First-principles data

Crystal & Space group & Case & Theory & Remark & Formation energy with the Fermi level at midgap [eV] \\
\hline
tetragonal Zn$_{2}$SnSiP$_{4}$ & I$\bar{4}$, No. 82 & zinc-site vacancy, Wyckoff 2c, x = 0, y = 0.5, z = 0.25, in the chemical potential limit that most favors the defect & r2SCAN with HSE06 band edges & further charges may be stable & 1.74 \\
monoclinic CoP$_{2}$ (cobalt diphosphide) & P2$_{1}$/c, No. 14 & germanium-on-phosphorus substitution, 4e site at (0.34, 0.63, 0.13), most favorable growth conditions for the defect & r2SCAN with HSE06 band edges & - & 0.71 \\